Within r2SCAN+D3(BJ), HfSSe (space group P3m1) (1 GPa) is found to have an a-axis length of 3.674 Å, a cell length c of 17.76 Å, a ρ_calc of 6.949 g/cm³, an average nearest-neighbor distance ⟨dNN⟩ of 2.590 Å, a d_min(S–first shell) of 2.534 Å and a maximum distance from S to its first-shell neighbors of 2.548 Å.